DFT results

CdHg$_{2}$S$_{3}$ (Cc)
functional: a learned potential, quasi-harmonic to first order, at constant pressure, without any electrons' part, on a structure that the potential relaxed and DFT didn't
constant-pressure heat capacity at room temperature from a machine-learning potential: 139.2 J/(mol K)

W$_{3}$Zr$_{3}$Y$_{2}$N$_{12}$ (I4$_{1}$/acd)
functional: a learned potential, quasi-harmonic to first order, at constant pressure, without any electrons' part, on a structure that the potential relaxed and DFT didn't
constant-pressure heat capacity at room temperature from a machine-learning potential: 370 J/(mol K)

La4PdGa6Al6 (Im-3m)
functional: a learned potential, quasi-harmonic to first order, at constant pressure, on a structure that the potential relaxed and DFT didn't
constant-pressure heat capacity at room temperature from a machine-learning potential: 410 J/(mol K)

Al$_{6}$CdSiSb$_{8}$ (P-42m)
functional: a learned potential, quasi-harmonic to first order, at constant pressure, without any electrons' part, on a structure that the potential relaxed and DFT didn't
constant-pressure heat capacity at room temperature from a machine-learning potential: 366 J/(mol K)

grossite (monocalcium dialuminate) (CaAl4O7)
functional: a learned potential, quasi-harmonic to first order, at constant pressure, on a structure that the potential relaxed and DFT didn't
constant-pressure heat capacity at room temperature from a machine-learning potential: 198 J/(mol K)
experimental value: heat capacity = 48 cal/(mol K) (298 K)

CuMn2AlTe4 (I-42m)
functional: a learned potential, quasi-harmonic to first order, at constant pressure, without any electrons' part, on a structure that the potential relaxed and DFT didn't
constant-pressure heat capacity at room temperature from a machine-learning potential: 190.4 J/(mol K)

beryllium orthosilicate (Be2SiO4) (R-3)
functional: a learned potential, quasi-harmonic to first order, at constant pressure, on a structure that the potential relaxed and DFT didn't
constant-pressure heat capacity at room temperature from a machine-learning potential: 94.5 J/(mol K)
experimental value: heat capacity = 95.2 J/(mol K) (phenacite)

HgCaCs$_{2}$F$_{6}$ (Fm-3m)
functional: a learned potential, quasi-harmonic to first order, at constant pressure, on a structure that the potential relaxed and DFT didn't
constant-pressure heat capacity at room temperature from a machine-learning potential: 234 J/(mol K)